crystal & symmetry & theory & remark & result \\
\hline
monoclinic Ba$_{2}$Pt$_{3}$O$_{8}$ & C2/m & r2SCAN + spin-orbit coupling & The undoped crystal's own electrons and holes change the coefficient by 10 μV/K or more up to 10¹⁸ per cm³ at 900 K, and the second set's often at heavier doping and lower temperature too. Those values hang on the gap, and on giving electrons and holes the same relaxation time. r2SCAN usually makes a gap too narrow. HSE06 gives these bands a gap of 2.56 eV & electrical conductivity per relaxation time σ/τ of the undoped material in its most conductive direction at 600 K 0.00011 ×10¹⁸ per Ω m s; electrical conductivity per relaxation time σ/τ of the undoped material in its most conductive direction at 900 K 0.0082 ×10¹⁸ per Ω m s; undoped electrical conductivity over relaxation time along the second principal axis at 600 K 7.7e-05 ×10¹⁸ per Ω m s; undoped electrical conductivity over relaxation time along the second principal axis at 900 K 0.0054 ×10¹⁸ per Ω m s; smallest principal value of intrinsic σ/τ at 600 K 5.9e-05 ×10¹⁸ per Ω m s; smallest principal value of intrinsic σ/τ at 900 K 0.0045 ×10¹⁸ per Ω m s \\
triclinic BaSi$_{7}$P$_{10}$ & P1 & HSE06 + spin-orbit coupling & - & intrinsic electrical conductivity divided by the relaxation time at 900 K 0.0021 ×10¹⁸ per Ω m s \\
Sr4BiSbO & I4mm & r2SCAN + spin-orbit coupling & The undoped crystal's own electrons and holes change the coefficient by 10 μV/K or more up to 10¹⁸ per cm³ at 900 K, and the second set's often at heavier doping and lower temperature too. Those values hang on the gap, and on giving electrons and holes the same relaxation time. r2SCAN usually makes a gap too narrow. HSE06 gives these bands a gap of 1.11 eV & intrinsic electrical conductivity divided by the relaxation time at 600 K 0.00030 ×10¹⁸ per Ω m s; intrinsic electrical conductivity divided by the relaxation time at 900 K 0.012 ×10¹⁸ per Ω m s \\
monoclinic Ba$_{2}$SnTe$_{2}$S$_{2}$ & P2$_{1}$/m & HSE06 + spin-orbit coupling & - & electrical conductivity per relaxation time σ/τ of the undoped material in its most conductive direction at 600 K 2.1e-05 ×10¹⁸ per Ω m s; electrical conductivity per relaxation time σ/τ of the undoped material in its most conductive direction at 900 K 0.0029 ×10¹⁸ per Ω m s; undoped electrical conductivity over relaxation time along the second principal axis at 600 K 1.1e-05 ×10¹⁸ per Ω m s; undoped electrical conductivity over relaxation time along the second principal axis at 900 K 0.0013 ×10¹⁸ per Ω m s; smallest principal value of intrinsic σ/τ at 600 K 5.6e-06 ×10¹⁸ per Ω m s; smallest principal value of intrinsic σ/τ at 900 K 0.00069 ×10¹⁸ per Ω m s \\
monoclinic Ba$_{3}$In$_{2}$P$_{4}$ & C2/c & r2SCAN + spin-orbit coupling & - & intrinsic electrical conductivity divided by the relaxation time at 900 K 0.00076 ×10¹⁸ per Ω m s \\
tetragonal BaIr$_{2}$B$_{2}$ & I4/mmm & HSE06 + spin-orbit coupling & - & intrinsic electrical conductivity divided by the relaxation time at 300 K 210 ×10¹⁸ per Ω m s; intrinsic electrical conductivity divided by the relaxation time at 600 K 210 ×10¹⁸ per Ω m s; intrinsic electrical conductivity divided by the relaxation time at 900 K 210 ×10¹⁸ per Ω m s \\
Cd2SnGeAs4 & I-4 & HSE06 + spin-orbit coupling & - & intrinsic electrical conductivity divided by the relaxation time at 300 K 0.00037 ×10¹⁸ per Ω m s; intrinsic electrical conductivity divided by the relaxation time at 600 K 0.052 ×10¹⁸ per Ω m s; intrinsic electrical conductivity divided by the relaxation time at 900 K 0.34 ×10¹⁸ per Ω m s \\
monoclinic Ba$_{2}$LaAg$_{5}$Se$_{6}$ & C2/m & r2SCAN + spin-orbit coupling & - & electrical conductivity per relaxation time σ/τ of the undoped material in its most conductive direction at 900 K 0.00094 ×10¹⁸ per Ω m s; undoped electrical conductivity over relaxation time along the second principal axis at 900 K 0.00042 ×10¹⁸ per Ω m s; smallest principal value of intrinsic σ/τ at 900 K 0.00011 ×10¹⁸ per Ω m s \\
orthorhombic AuTe₂I & Pmma, #51 & HSE06 + spin-orbit coupling & - & intrinsic c-axis conductivity per unit relaxation time (σ$_{c}$/τ) at T = 300 K 10 ×10¹⁸ per Ω m s; intrinsic c-axis conductivity per unit relaxation time (σ$_{c}$/τ) at T = 600 K 13 ×10¹⁸ per Ω m s; intrinsic c-axis conductivity per unit relaxation time (σ$_{c}$/τ) at T = 900 K 16 ×10¹⁸ per Ω m s \\
monoclinic HfZrTiNi$_{2}$Pd$_{2}$As$_{4}$ & Pm & HSE06 + spin-orbit coupling & - & smallest principal value of intrinsic σ/τ at 300 K 8.1 ×10¹⁸ per Ω m s; smallest principal value of intrinsic σ/τ at 600 K 9.8 ×10¹⁸ per Ω m s; smallest principal value of intrinsic σ/τ at 900 K 12 ×10¹⁸ per Ω m s \\
tetragonal In$_{2}$Te$_{2}$Se & I4$_{1}$md & r2SCAN + spin-orbit coupling & - & undoped electrical conductivity over relaxation time along the a axis at 900 K 0.0015 ×10¹⁸ per Ω m s; intrinsic c-axis conductivity per unit relaxation time (σ$_{c}$/τ) at T = 900 K 0.00057 ×10¹⁸ per Ω m s \\
beta-SnS & Cmcm & r2SCAN + spin-orbit coupling & The undoped crystal's own electrons and holes change the coefficient by 10 μV/K or more up to 10¹⁸ per cm³ at 600 K and up to 10¹⁹ at 900 K, and the second set's often at heavier doping and lower temperature too. Those values hang on the gap, and on giving electrons and holes the same relaxation time. r2SCAN usually makes a gap too narrow. HSE06 gives these bands a gap of 0.55 eV & intrinsic electrical conductivity divided by the relaxation time at 300 K 0.0040 ×10¹⁸ per Ω m s; intrinsic electrical conductivity divided by the relaxation time at 600 K 0.22 ×10¹⁸ per Ω m s; intrinsic electrical conductivity divided by the relaxation time at 900 K 1.1 ×10¹⁸ per Ω m s \\
1T-titanium diselenide & - & HSE06 + spin-orbit coupling & - & intrinsic electrical conductivity divided by the relaxation time at 300 K 24 ×10¹⁸ per Ω m s; intrinsic electrical conductivity divided by the relaxation time at 600 K 28 ×10¹⁸ per Ω m s; intrinsic electrical conductivity divided by the relaxation time at 900 K 34 ×10¹⁸ per Ω m s \\
TiPdGe & Pnma & r2SCAN + spin-orbit coupling & The undoped crystal's own electrons and holes change the coefficient by 10 μV/K or more up to 10²⁰ per cm³ at 300 K, up to 10²¹ at 600 K and up to 10²¹ at 900 K, and the second set's often at heavier doping and lower temperature too. Those values hang on the overlap, and on giving electrons and holes the same relaxation time. HSE06 gives these bands no gap & intrinsic c-axis conductivity per unit relaxation time (σ$_{c}$/τ) at T = 300 K 12 ×10¹⁸ per Ω m s; intrinsic c-axis conductivity per unit relaxation time (σ$_{c}$/τ) at T = 600 K 20 ×10¹⁸ per Ω m s; intrinsic c-axis conductivity per unit relaxation time (σ$_{c}$/τ) at T = 900 K 28 ×10¹⁸ per Ω m s \\
tetragonal HfSiSe (hafnium silicon selenide) & P4/nmm & r2SCAN + spin-orbit coupling & The undoped crystal's own electrons and holes change the coefficient by 10 μV/K or more up to 10²¹ per cm³ at 300 K, up to 10²¹ at 600 K and up to 10²¹ at 900 K, and the second set's often at heavier doping and lower temperature too. Those values, of which some even have their sign reversed, hang on the overlap, and on giving electrons and holes the same relaxation time. r2SCAN can close a real gap. HSE06 gives these bands no gap & undoped electrical conductivity over relaxation time along the a axis at 300 K 330 ×10¹⁸ per Ω m s; undoped electrical conductivity over relaxation time along the a axis at 600 K 330 ×10¹⁸ per Ω m s; undoped electrical conductivity over relaxation time along the a axis at 900 K 330 ×10¹⁸ per Ω m s; intrinsic c-axis conductivity per unit relaxation time (σ$_{c}$/τ) at T = 300 K 27 ×10¹⁸ per Ω m s; intrinsic c-axis conductivity per unit relaxation time (σ$_{c}$/τ) at T = 600 K 28 ×10¹⁸ per Ω m s; intrinsic c-axis conductivity per unit relaxation time (σ$_{c}$/τ) at T = 900 K 30 ×10¹⁸ per Ω m s \\
orthorhombic Y$_{3}$Pd$_{2}$Si$_{3}$ & Cmcm & r2SCAN + spin-orbit coupling & The undoped crystal's own electrons and holes change the coefficient by 10 μV/K or more up to 10²¹ per cm³ at 300 K, up to 10²¹ at 600 K and up to 10²¹ at 900 K, and the second set's often at heavier doping and lower temperature too. Those values hang on the overlap, and on giving electrons and holes the same relaxation time. HSE06 gives these bands no gap & intrinsic c-axis conductivity per unit relaxation time (σ$_{c}$/τ) at T = 300 K 42 ×10¹⁸ per Ω m s; intrinsic c-axis conductivity per unit relaxation time (σ$_{c}$/τ) at T = 600 K 42 ×10¹⁸ per Ω m s; intrinsic c-axis conductivity per unit relaxation time (σ$_{c}$/τ) at T = 900 K 44 ×10¹⁸ per Ω m s \\
triclinic TeSe$_{3}$O & P1 & HSE06 + spin-orbit coupling & - & intrinsic electrical conductivity divided by the relaxation time at 900 K 4.8e-05 ×10¹⁸ per Ω m s \\
hexagonal thulium trihydride & P$\bar{3}$c1 & DFT-HSE06 & - & intrinsic electrical conductivity divided by the relaxation time at 300 K 0.089 ×10¹⁸ per Ω m s; intrinsic electrical conductivity divided by the relaxation time at 600 K 0.71 ×10¹⁸ per Ω m s; intrinsic electrical conductivity divided by the relaxation time at 900 K 1.8 ×10¹⁸ per Ω m s \\
hexagonal HfAuGa & P$\bar{6}$m2 & r2SCAN + spin-orbit coupling & The undoped crystal's own electrons and holes change the coefficient by 10 μV/K or more up to 10²¹ per cm³ at 300 K, up to 10²¹ at 600 K and up to 10²¹ at 900 K, and the second set's often at heavier doping and lower temperature too. Those values, of which some even have their sign reversed, hang on the overlap, and on giving electrons and holes the same relaxation time. HSE06 gives these bands no gap & intrinsic electrical conductivity divided by the relaxation time at 300 K 110 ×10¹⁸ per Ω m s; intrinsic electrical conductivity divided by the relaxation time at 600 K 110 ×10¹⁸ per Ω m s; intrinsic electrical conductivity divided by the relaxation time at 900 K 110 ×10¹⁸ per Ω m s \\
orthorhombic ScInTe$_{3}$ & Cmc2$_{1}$ & HSE06 + spin-orbit coupling & - & intrinsic electrical conductivity divided by the relaxation time at 600 K 0.0015 ×10¹⁸ per Ω m s; intrinsic electrical conductivity divided by the relaxation time at 900 K 0.041 ×10¹⁸ per Ω m s \\
hexagonal CdO (cadmium(II) oxide) & P6$_{3}$mc & r2SCAN + spin-orbit coupling & The undoped crystal's own electrons and holes change the coefficient by 10 μV/K or more up to 10¹⁹ per cm³ at 300 K, up to 10²⁰ at 600 K and up to 10²⁰ at 900 K, and the second set's often at heavier doping and lower temperature too. Those values, of which some even have their sign reversed, hang on the gap, and on giving electrons and holes the same relaxation time. r2SCAN usually makes a gap too narrow & undoped electrical conductivity over relaxation time along the a axis at 300 K 0.28 ×10¹⁸ per Ω m s; undoped electrical conductivity over relaxation time along the a axis at 600 K 1.3 ×10¹⁸ per Ω m s; undoped electrical conductivity over relaxation time along the a axis at 900 K 3.0 ×10¹⁸ per Ω m s; intrinsic c-axis conductivity per unit relaxation time (σ$_{c}$/τ) at T = 300 K 0.23 ×10¹⁸ per Ω m s; intrinsic c-axis conductivity per unit relaxation time (σ$_{c}$/τ) at T = 600 K 1.2 ×10¹⁸ per Ω m s; intrinsic c-axis conductivity per unit relaxation time (σ$_{c}$/τ) at T = 900 K 2.6 ×10¹⁸ per Ω m s \\
SrGeSe2 & Pmc21 & r2SCAN + spin-orbit coupling & The undoped crystal's own electrons and holes change the coefficient by 10 μV/K or more up to 10¹⁸ per cm³ at 900 K, and the second set's often at heavier doping and lower temperature too. Those values hang on the gap, and on giving electrons and holes the same relaxation time. r2SCAN usually makes a gap too narrow. HSE06 gives these bands a gap of 1.07 eV & undoped electrical conductivity over relaxation time along the a axis at 600 K 0.0012 ×10¹⁸ per Ω m s; undoped electrical conductivity over relaxation time along the a axis at 900 K 0.044 ×10¹⁸ per Ω m s; σ$_{bb}$/τ at zero doping and T = 600 K 0.00092 ×10¹⁸ per Ω m s; σ$_{bb}$/τ at zero doping and T = 900 K 0.032 ×10¹⁸ per Ω m s; intrinsic c-axis conductivity per unit relaxation time (σ$_{c}$/τ) at T = 600 K 0.00060 ×10¹⁸ per Ω m s; intrinsic c-axis conductivity per unit relaxation time (σ$_{c}$/τ) at T = 900 K 0.019 ×10¹⁸ per Ω m s \\
orthorhombic ordered HgSe$_{0.25}$S$_{0.75}$ & Pmn2$_{1}$ & r2SCAN + spin-orbit coupling & The undoped crystal's own electrons and holes change the coefficient by 10 μV/K or more up to 10¹⁹ per cm³ at 300 K, up to 10²⁰ at 600 K and up to 10²⁰ at 900 K, and the second set's often at heavier doping and lower temperature too. Those values, of which some even have their sign reversed, hang on the overlap, and on giving electrons and holes the same relaxation time. r2SCAN can close a real gap & intrinsic electrical conductivity divided by the relaxation time at 300 K 0.83 ×10¹⁸ per Ω m s; intrinsic electrical conductivity divided by the relaxation time at 600 K 2.0 ×10¹⁸ per Ω m s; intrinsic electrical conductivity divided by the relaxation time at 900 K 3.5 ×10¹⁸ per Ω m s \\
orthorhombic Ag$_{2}$GeTe$_{3}$ & Cmc2$_{1}$ & HSE06 + spin-orbit coupling & - & undoped electrical conductivity over relaxation time along the a axis at 300 K 0.00011 ×10¹⁸ per Ω m s; undoped electrical conductivity over relaxation time along the a axis at 600 K 0.021 ×10¹⁸ per Ω m s; undoped electrical conductivity over relaxation time along the a axis at 900 K 0.17 ×10¹⁸ per Ω m s; σ$_{bb}$/τ at zero doping and T = 300 K 0.00012 ×10¹⁸ per Ω m s; σ$_{bb}$/τ at zero doping and T = 600 K 0.024 ×10¹⁸ per Ω m s; σ$_{bb}$/τ at zero doping and T = 900 K 0.22 ×10¹⁸ per Ω m s \\
monoclinic Ag$_{2}$CdSiTe$_{3}$Se & Cm & HSE06 + spin-orbit coupling & - & intrinsic electrical conductivity divided by the relaxation time at 600 K 0.00016 ×10¹⁸ per Ω m s; intrinsic electrical conductivity divided by the relaxation time at 900 K 0.0086 ×10¹⁸ per Ω m s \\
monoclinic In$_{2}$AlAsSe$_{3}$ & Cm & r2SCAN + spin-orbit coupling & The undoped crystal's own electrons and holes change the coefficient by 10 μV/K or more up to 10¹⁸ per cm³ at 900 K, and the second set's often at heavier doping and lower temperature too. Those values hang on the gap, and on giving electrons and holes the same relaxation time. r2SCAN usually makes a gap too narrow. HSE06 gives these bands a gap of 1.36 eV & electrical conductivity per relaxation time σ/τ of the undoped material in its most conductive direction at 600 K 0.0012 ×10¹⁸ per Ω m s; electrical conductivity per relaxation time σ/τ of the undoped material in its most conductive direction at 900 K 0.038 ×10¹⁸ per Ω m s; undoped electrical conductivity over relaxation time along the second principal axis at 600 K 0.00085 ×10¹⁸ per Ω m s; undoped electrical conductivity over relaxation time along the second principal axis at 900 K 0.028 ×10¹⁸ per Ω m s; smallest principal value of intrinsic σ/τ at 600 K 0.00051 ×10¹⁸ per Ω m s; smallest principal value of intrinsic σ/τ at 900 K 0.016 ×10¹⁸ per Ω m s \\
rhombohedral V$_{2}$Mo$_{2}$O$_{11}$ & R$\bar{3}$m & r2SCAN + spin-orbit coupling & The undoped crystal's own electrons and holes change the coefficient by 10 μV/K or more up to 10¹⁸ per cm³ at 600 K and up to 10¹⁹ at 900 K, and the second set's often at heavier doping and lower temperature too. Those values, of which some even have their sign reversed, hang on the gap, and on giving electrons and holes the same relaxation time. r2SCAN usually makes a gap too narrow. HSE06 gives these bands a gap of 1.74 eV & undoped electrical conductivity over relaxation time along the a axis at 600 K 0.0016 ×10¹⁸ per Ω m s; undoped electrical conductivity over relaxation time along the a axis at 900 K 0.067 ×10¹⁸ per Ω m s; intrinsic c-axis conductivity per unit relaxation time (σ$_{c}$/τ) at T = 600 K 0.00069 ×10¹⁸ per Ω m s; intrinsic c-axis conductivity per unit relaxation time (σ$_{c}$/τ) at T = 900 K 0.021 ×10¹⁸ per Ω m s \\
Ba2CaIn2As4 & C2/m & HSE06 + spin-orbit coupling & - & electrical conductivity per relaxation time σ/τ of the undoped material in its most conductive direction at 600 K 0.0078 ×10¹⁸ per Ω m s; electrical conductivity per relaxation time σ/τ of the undoped material in its most conductive direction at 900 K 0.17 ×10¹⁸ per Ω m s; undoped electrical conductivity over relaxation time along the second principal axis at 600 K 0.0062 ×10¹⁸ per Ω m s; undoped electrical conductivity over relaxation time along the second principal axis at 900 K 0.12 ×10¹⁸ per Ω m s; smallest principal value of intrinsic σ/τ at 600 K 0.0016 ×10¹⁸ per Ω m s; smallest principal value of intrinsic σ/τ at 900 K 0.030 ×10¹⁸ per Ω m s \\
tetragonal Ba$_{3}$BN$_{3}$ & P4/mmm & HSE06 + spin-orbit coupling & - & intrinsic electrical conductivity divided by the relaxation time at 900 K 0.0023 ×10¹⁸ per Ω m s \\
monoclinic NiHf$_{2}$S$_{4}$ & Cm & r2SCAN + spin-orbit coupling & The undoped crystal's own electrons and holes change the coefficient by 10 μV/K or more up to 10¹⁸ per cm³ at 300 K, up to 10¹⁹ at 600 K and up to 10²⁰ at 900 K, and the second set's often at heavier doping and lower temperature too. Those values, of which some even have their sign reversed, hang on the gap, and on giving electrons and holes the same relaxation time. r2SCAN usually makes a gap too narrow. HSE06 gives these bands a gap of 0.88 eV & intrinsic electrical conductivity divided by the relaxation time at 300 K 0.012 ×10¹⁸ per Ω m s; intrinsic electrical conductivity divided by the relaxation time at 600 K 0.46 ×10¹⁸ per Ω m s; intrinsic electrical conductivity divided by the relaxation time at 900 K 2.0 ×10¹⁸ per Ω m s \\
orthorhombic Ca$_{3}$P$_{4}$ & Fdd2 & HSE06 + spin-orbit coupling & - & undoped electrical conductivity over relaxation time along the a axis at 900 K 0.00091 ×10¹⁸ per Ω m s; σ$_{bb}$/τ at zero doping and T = 900 K 0.0021 ×10¹⁸ per Ω m s; intrinsic c-axis conductivity per unit relaxation time (σ$_{c}$/τ) at T = 900 K 0.0025 ×10¹⁸ per Ω m s \\
monoclinic TeSe$_{2}$ & C2 & HSE06 + spin-orbit coupling & - & electrical conductivity per relaxation time σ/τ of the undoped material in its most conductive direction at 600 K 0.00044 ×10¹⁸ per Ω m s; electrical conductivity per relaxation time σ/τ of the undoped material in its most conductive direction at 900 K 0.028 ×10¹⁸ per Ω m s; undoped electrical conductivity over relaxation time along the second principal axis at 600 K 0.00021 ×10¹⁸ per Ω m s; undoped electrical conductivity over relaxation time along the second principal axis at 900 K 0.013 ×10¹⁸ per Ω m s; smallest principal value of intrinsic σ/τ at 600 K 0.00018 ×10¹⁸ per Ω m s; smallest principal value of intrinsic σ/τ at 900 K 0.011 ×10¹⁸ per Ω m s \\